{"formula": "NaLiSc2Te4", "sg": "I-4, no. 82", "xc": "LDA", "conventional cell volume (16 atoms) [Å³]": 543.4, "volume per atom [Å³]": 33.96}
{"formula": "HfNbSiGe", "sg": "Pmmm, no. 47", "xc": "PET-OMat-S (machine-learned potential)", "conventional cell volume (Z = 2) [Å³]": 139.9}
{"formula": "U3Si", "sg": "I4/mcm", "xc": "PBEsol", "conventional cell volume (16 atoms) [Å³]": 294.0, "volume per atom [Å³]": 18.38}
{"formula": "Mg2Fe3SbO9", "sg": "P63/mcm", "xc": "r2SCAN+U", "conventional cell volume (30 atoms) [Å³]": 331.2}
{"formula": "CoPtNi2Ge2", "sg": "P4mm, no. 99", "xc": "r2SCAN", "remark": "doubtful: a missing or small moment may come from starting with too little spin, or none", "conventional cell volume [Å³]": 76.83, "number of atoms in the cell": 6}
{"formula": "Pb2Bi2NiTi3O12", "sg": "P1, no. 1", "xc": "r2SCAN+U+rVV10", "conventional cell volume (Z = 1) [Å³]": 250.8}
{"formula": "Fe2Co3", "sg": "I4/mmm", "xc": "r2SCAN", "conventional cell volume [Å³]": 113.0, "number of atoms in the cell": 10, "volume per atom [Å³]": 11.30}
{"formula": "Mg2ScAu", "sg": "F-43m, no. 216", "xc": "AM05+SOC", "conventional cell volume [Å³]": 301.1, "number of atoms in the cell": 16, "volume per atom [Å³]": 18.82}
{"formula": "CsTl4Sb2", "sg": "R-3m, no. 166", "xc": "r2SCAN+rVV10", "conventional cell volume (hexagonal axes, Z = 3) [Å³]": 758.1}
{"formula": "Ge2PbC2", "sg": "Ima2, no. 46", "xc": "PET-MAD-S 1.6 (machine-learned potential)", "conventional cell volume (20 atoms) [Å³]": 351.8}
{"formula": "MnCo2", "sg": "P-3m1, no. 164", "xc": "r2SCAN", "conventional cell volume (Z = 1) [Å³]": 35.70}
{"formula": "Te4O4Se3S", "sg": "Cm, no. 8", "xc": "rVV10", "conventional cell volume [Å³]": 498.1, "number of formula units Z": 2}
{"formula": "GaBNSb", "sg": "P3m1", "xc": "rev-vdW-DF2", "conventional cell volume (Z = 1) [Å³]": 65.98}
{"formula": "K2HfTiS4", "sg": "P2/m, no. 10", "xc": "r2SCAN", "conventional cell volume [Å³]": 170.8, "number of formula units Z": 1}
{"formula": "Cu3Nb2N3S", "sg": "P2_1, no. 4", "xc": "r2SCAN+rVV10", "conventional cell volume (72 atoms) [Å³]": 851.0, "volume per atom [Å³]": 11.82}
{"formula": "InGaO3", "sg": "Cmc21", "xc": "r2SCAN+D3(BJ)", "conventional cell volume (20 atoms) [Å³]": 246.7, "volume per atom [Å³]": 12.34}
{"formula": "Ba2Mg2CuAg", "sg": "Imma, no. 74", "xc": "r2SCAN", "conventional cell volume [Å³]": 746.2, "number of atoms in the cell": 24}
{"formula": "Mg2La3In", "sg": "Cmmm, no. 65", "xc": "PBEsol", "conventional cell volume [Å³]": 356.4, "number of atoms in the cell": 12}
{"formula": "yttrium amide", "sg": "R-3, no. 148", "xc": "r2SCAN", "conventional cell volume (hexagonal axes) [Å³]": 587.4, "number of atoms in the cell": 60, "volume per atom [Å³]": 9.790}
{"formula": "TaNb2Ag6In3", "sg": "Cmmm, no. 65", "xc": "PET-OMAD-S (machine-learned potential)", "remark": "doubtful: the cell isn't fully relaxed", "conventional cell volume (Z = 2) [Å³]": 432.2}
{"formula": "SrPd4O8", "sg": "R-3m, no. 166", "xc": "r2SCAN", "conventional cell volume (hexagonal axes, Z = 3) [Å³]": 594.8}
{"formula": "PdAuBi8", "sg": "C222", "xc": "PET-OMat-S (machine-learned potential)", "conventional cell volume (20 atoms) [Å³]": 589.9}
{"formula": "LiVSe3", "sg": "Cm, no. 8", "xc": "PET-MAD-S 1.6 (machine-learned potential)", "conventional cell volume [Å³]": 258.6, "number of formula units Z": 2}
{"formula": "lead zinc tungstate", "sg": "R3, no. 146", "xc": "HSE06", "conventional cell volume (hexagonal axes, 30 atoms) [Å³]": 397.8, "volume per atom [Å³]": 13.26}